DFT results

[r²SCAN+U] CuCr3P4O16 (Pm), at 600 K: 50% thermal conductivity accumulation frequency at 100 nm grain size = 90 cm⁻¹, 90% thermal conductivity accumulation frequency at 100 nm grain size = 184 cm⁻¹